HSE06 hybrid DFT gives LuCoC2 [Amm2] a site-resolved spin magnetic moment of Co of 0.00 μB.
HSE06 hybrid DFT gives L12 VPt3 a lowest zone-center optical phonon frequency (negative if imaginary) of 123.4 cm⁻¹.
r2SCAN shifted to the HSE06 gap with spin–orbit coupling gives Cs2PaOI5 [I4mm] a static refractive index n(0) of 1.90, a high-frequency relative permittivity of 3.61, an optical constant n at 589 nm of 1.97, a birefringence in the long-wavelength limit of 0.016, an optical anisotropy Δn (589 nm) of 0.021 and an Abbe's number of 16.
HSE06 hybrid DFT gives CsHgInSe3 [C2/c] a computed band-gap energy of 1.92 eV.
r2SCAN meta-GGA gives PtAuSb4 [P21/c] a spectral reflectance R(λ) at 450 nm of 61 %, a spectral reflectance R(λ) at 550 nm of 59 %, a spectral reflectance R(λ) at 633 nm of 59 % and a spectral reflectance R(λ) at 650 nm of 59 %.
r2SCAN+rVV10 predicts that a hexagonal yttrium disilicide (10-10)/titanium carbide (100) junction has an interfacial work of separation of 2.05 J/m², a minimum interfacial distance of 1.83 Å and a work function of YSi2 minus that of TiC of 0.0804 eV.
r2SCAN+U predicts that Ba2YFe3O8 [P4/mmm] has an ab-plane effective electron mass of 2.3 m0 and an electron effective mass along c of 25 m0.
r2SCAN meta-GGA predicts that Zr5Al11 [P4mm] has a zirconium 4d occupation number per atom of 3.4, a band center ε_4d − EF of occupied Zr states of -2.16 eV, an aluminum 3p occupation number per atom of 2.1 and a band center ε_3p − EF of occupied Al states of -3.48 eV.
r2SCAN+rVV10 predicts that a-Zr-Si-La-O (cation ratio Zr:Si:La = 55:37:8) (remark: a learned potential made the glass; this method failed its lab check; its conductivities tend to be low) has a κAF at 600 K of 0.975 W/m-K.
MACE-MPA-0 (machine-learned potential) gives Mg2V3O8 [C2/m] a GH of 29.13 GPa, a polycrystalline Young's modulus (Hill) of 78.37 GPa, a Poisson's ratio (Voigt–Reuss–Hill average) of 0.345, a polycrystalline longitudinal sound velocity of 5.710 km/s, a transverse wave speed cT in a polycrystalline solid of 2.776 km/s and a ΘD (elastic) of 415.9 K.
r2SCAN meta-GGA gives Ni4IrPt5 [P4/mmm] a spectral reflectance R(λ) at 450 nm of 66 %, a spectral reflectance R(λ) at 550 nm of 70 %, a spectral reflectance R(λ) at 633 nm of 73 % and a spectral reflectance R(λ) at 650 nm of 74 %.
rev-vdW-DF2 predicts that NbRu2 [I4/mmm] has a D(E) averaged from about 0.2 eV below to about 0.2 eV above EF of 0.847 states/eV per atom and an average Fermi velocity of 4.279 10⁵ m/s.
DD-r2SCANH predicts that C8H10N2O3 [Cc] has a computed minimum direct band gap of 5.202 eV.
r2SCAN+rVV10 predicts that a TiGa3(001)/PtSn(10-10) junction has an interfacial work of separation of 2.02 J/m², a minimum interfacial distance of 2.56 Å and a work function of TiGa3 minus that of PtSn of -0.349 eV.
r2SCAN, against HSE06's band edges gives a substitutional Al impurity at the Ge site (Al_Ge) in Mg2GeO4 [Fd-3m] an acceptor charge transition level referenced to the VBM of 1.80 eV and a min(ET − EV, EC − ET) for the deepest defect level of 1.80 eV.
r2SCAN meta-GGA gives calcium-ferrite-type CaGa2O4 [Pnma] a linear pressure coefficient of Eg of 48.6 meV/GPa, a computed ∂Eg/∂(ln V) of -9.21 eV, a computed logarithmic volume derivative of the minimum direct bandgap of -9.53 eV and a modulus of hydrostatic compression of 189 GPa.
r2SCAN meta-GGA predicts that LaPt2Zn5 [Immm] has a N(EF) with SOC of 0.42 per eV per atom and a cohesive energy per atom with spin-orbit coupling (SOC) of 3.28 eV per atom.
r2SCAN with spin–orbit coupling gives half-Heusler HoPtSb (remark: The undoped crystal's own electrons and holes change the coefficient by 10 μV/K or more up to 10¹⁹ per cm³ at 600 K and up to 10¹⁹ at 900 K, and the second set's often at heavier doping and lower temperature too. Those values hang on the gap, and on giving electrons and holes the same relaxation time. In the DFT code and without spin-orbit coupling, HSE06 gives these bands a gap of 0.74 eV) an intrinsic thermopower at 300 K of -162 μV K⁻¹, an intrinsic thermopower at 600 K of -33 μV K⁻¹ and an intrinsic thermopower at 900 K of 20 μV K⁻¹.
r2SCAN meta-GGA predicts that Pu2Pt2Sn [P4/mbm] has an enthalpy of formation of -0.98 eV per atom.
HSE06 hybrid DFT predicts that a silicon divacancy (V_Si–V_Si) in 4H-SiC (remark: v_Si–v_Si(-4) can rearrange into a lower defect; v_Si–v_Si(-4) may not be converged; shallow levels aren't counted) has a most negative stable charge state of -4 e.
r2SCAN meta-GGA gives CaLaCu4 [Immm] an a-axis plasma energy of 5.0 eV, a Drude plasma frequency along b of 4.6 eV and a plasma frequency ωp along c of 3.6 eV.
DD-RSH-CAM gives a substitutional Li impurity at the Mg site (Li_Mg) in Mg2C [Fm-3m] a charge-state transition level (0/−1) referenced to the VBM of 0.09 eV and a charge-state transition level (0/−1) under the CBM of 1.46 eV.
HSE06 hybrid DFT predicts that Sr4GaTaO8 [Cmmm] has a computed smallest direct gap of 5.43 eV, a computed band gap with SOC of 5.15 eV and a computed min. direct gap (incl. SOC) of 5.38 eV.
HSE06 hybrid DFT predicts that CaNiSnO(PO4)2 [Pnma] has a computed smallest direct gap of 4.52 eV and a computed band gap with SOC of 4.51 eV.
BEEF-vdW gives SrNiPdSn [P-6m2] (remark: doubtful: it includes the strain energy of another functional's geometry) an enthalpy of formation of -0.48 eV per atom.
r2SCAN meta-GGA gives Li3PtPd8 [R-3m] a ρ of 8.791 g/cm^3, an average nearest-neighbor distance ⟨dNN⟩ of 2.689 Å, a lattice parameter a of 5.182 Å, a lattice parameter c of 26.01 Å and a first-shell ⟨d⟩ at the Li site of 3.192 Å.
r2SCAN with spin–orbit coupling gives valence-band holes in Ba4YSbO8 [Cmmm] (remark: The holes are so heavy that they may hop rather than move in bands, which the calculation assumes) a Seebeck coefficient at 900 K and a carrier concentration of 1e+18 cm⁻³ of 813 μV K⁻¹, a Seebeck coefficient at 900 K and a carrier concentration of 1e+19 cm⁻³ of 614 μV K⁻¹, a Seebeck coefficient at 900 K and a carrier concentration of 1e+20 cm⁻³ of 416 μV K⁻¹ and a Seebeck coefficient at 900 K and a carrier concentration of 1e+21 cm⁻³ of 223 μV K⁻¹.
HSE06+D3 gives YVS4 [P-1] a computed minimum direct band gap of 2.486 eV.
r2SCAN meta-GGA predicts that Ta3Mo4 [R-3m] has an unscreened free-carrier plasma energy ħω_p of 6.52 eV, a minimum unscreened ħω_p over polarizations of 5.96 eV, a first (lowest) plasmon energy of 10.96 eV, a −Re(ε)/Im(ε) at a wavelength of 633 nm of 0.06, a solar absorptance of an opaque sample of 35 % and a visible transmittance T_vis at a film thickness of 10 nm of 17 %.
r2SCAN with HSE06 band edges predicts that F on O's site in SrSeO4 [P21/c] (site 4e at 0.33 0.61 0.02, in equilibrium with the phases into which the crystal would decompose) has a defect formation energy at mid-gap of 1.07 eV.
r2SCAN meta-GGA predicts that Cd6RhO8 [Fm-3m] has a Re(ε) at 633 nm of 5.6 and an imaginary dielectric function ε2(633 nm) of 1.3.
r2SCAN meta-GGA gives a neutral Cd vacancy (V_Cd) (site 2 of 2) in ordered CdSn0.5Ge0.5As2 [I-4] (32-site supercell) a mean outward relaxation of the nearest neighbours around the defect of -0.262 Å and a largest displacement of a host atom of 0.290 Å.